Formula  Space group  System  Theory  Phonon frequency below which 50% of the heat is carried for a grain size of 100 nm [cm-1]  Phonon frequency below which 90% of the heat is carried for a grain size of 100 nm [cm-1]
Sr$_3$Ga$_3$TaSi$_2$O$_{14}$  P321, No. 150  at a temperature of 300 K  r2SCAN  58  238
MgCo2SbO6  R3  at 300 K  r2SCAN+U  102  212
olivine-type Ca$_2$SnS$_4$  -  at a temperature of 600 K  r2SCAN+rVV10  46  131
Bi$_2$NiMnO$_6$  C2/c, No. 15  at a temperature of 300 K  r2SCAN+U  59  232
α-TiO  -  at a temperature of 600 K  r2SCAN+U  130  262
ZnCo2S4  Fd-3m  at 600 K  r2SCAN  91  236
Li$_4$SeO$_5$  C2/c, No. 15  at a temperature of 600 K  r2SCAN  87  216
Ba2OI2  Ibam  at 300 K  r2SCAN+rVV10  39  255
Cd$_2$Sn$_2$Sb$_3$P  C2, No. 5  at a temperature of 600 K  r2SCAN+rVV10  34  87
Cr$_2$UO$_6$  P$\bar{3}$1m, No. 162  at a temperature of 600 K  r2SCAN+U  101  308
Ca$_2$GeO$_4$  P2$_1$/c, No. 14  at a temperature of 300 K  r2SCAN  73  313
MgZnTe$_2$  P$\bar{4}$m2, No. 115  at a temperature of 300 K  r2SCAN+rVV10  49  92
TlLuSe2  R-3m  at 600 K  r2SCAN+rVV10  51  148
YS$_2$  P2$_1$/c, No. 14  at a temperature of 600 K  r2SCAN  76  178
YHf2F11  Ibam  at 300 K  r2SCAN  73  257
CuCoCrO4  P4122  at 600 K  r2SCAN+U  126  325
Co$_3$V$_2$O$_8$  Cmc2$_1$, No. 36  at a temperature of 300 K  r2SCAN+U  81  181
NiSeO$_2$  P1, No. 1  at a temperature of 300 K  r2SCAN+U  53  150
Sc$_2$WO$_6$  P4$_2$/mnm, No. 136  at a temperature of 600 K  r2SCAN  88  274
MgZrO$_3$  R$\bar{3}$, No. 148  at a temperature of 300 K  r2SCAN  99  298
M'-type TmTaO$_4$  -  at a temperature of 300 K  r2SCAN  86  379
ullmannite-type BiIrTe  -  at a temperature of 600 K  r2SCAN  59  116
Zn$_2$Sn$_2$Sb$_3$As  C2, No. 5  at a temperature of 600 K  r2SCAN+rVV10  44  95
BiMgO(AsO4)  P-1  at 300 K  r2SCAN  54  237